Simulation summary

Within r2SCAN, RuPd2Pt [P4mm] is found to have an E above hull of 62 meV per atom, an energy of cohesion of 5.01 eV atom⁻¹, a total density of states (TDOS) at EF of 1.14 per eV per atom, a Sommerfeld constant without mass enhancement of 10.76 mJ/(mol K²), a volumetric mass density of 14.45 g/cc and a ΔEf with SOC of 0.037 eV atom⁻¹.
Within r2SCAN, Ca₃La₃Au₄ [Amm2] is found to have an E above hull of 12 meV per atom, an energy of cohesion of 3.91 eV atom⁻¹, a total density of states (TDOS) at EF of 0.90 per eV per atom, a Sommerfeld constant without mass enhancement of 21.3 mJ/(mol K²), a volumetric mass density of 7.69 g/cc and a ΔEf with SOC of -0.757 eV atom⁻¹.
Within r2SCAN, Pd2AuBi2 [P4/mbm] is found to have an E above hull of 92 meV per atom, an energy of cohesion of 3.38 eV atom⁻¹, a total density of states (TDOS) at EF of 0.33 per eV per atom, a Sommerfeld constant without mass enhancement of 3.85 mJ/(mol K²), a volumetric mass density of 13.07 g/cc and a ΔEf with SOC of -0.076 eV atom⁻¹.
Within r2SCAN, WRh₆Pt [C2/m] is found to have an E above hull of 42 meV per atom, an energy of cohesion of 5.93 eV atom⁻¹, a total density of states (TDOS) at EF of 1.18 per eV per atom, a Sommerfeld constant without mass enhancement of 22.16 mJ/(mol K²), a volumetric mass density of 14.64 g/cc and a ΔEf with SOC of -0.142 eV atom⁻¹.
Within r2SCAN, YMg₃Ag₂ [C2/m] is found to have an E above hull of 70 meV per atom, an energy of cohesion of 2.65 eV atom⁻¹, a total density of states (TDOS) at EF of 0.57 per eV per atom, a Sommerfeld constant without mass enhancement of 7.98 mJ/(mol K²) and a volumetric mass density of 4.64 g/cc.
Within r2SCAN, HfTaRu₂ [P4/mmm] is found to have an E above hull of 49 meV per atom, an energy of cohesion of 7.32 eV atom⁻¹, a total density of states (TDOS) at EF of 0.67 per eV per atom, a Sommerfeld constant without mass enhancement of 6.28 mJ/(mol K²), a volumetric mass density of 14.34 g/cc and a ΔEf with SOC of -0.608 eV atom⁻¹.
Within r2SCAN, ScCuB₄ [Pbam] is found to have an E above hull of 50 meV per atom, an energy of cohesion of 5.86 eV atom⁻¹, a total density of states (TDOS) at EF of 0.31 per eV per atom, a Sommerfeld constant without mass enhancement of 4.32 mJ/(mol K²) and a volumetric mass density of 4.61 g/cc.
MgRh₂Ga₂ [P4/mbm] was studied in r2SCAN, where its E above hull equals 19 meV per atom, its energy of cohesion equals 4.33 eV atom⁻¹, its total density of states (TDOS) at EF equals 0.28 per eV per atom, its Sommerfeld constant without mass enhancement equals 3.30 mJ/(mol K²) and its volumetric mass density equals 8.27 g/cc.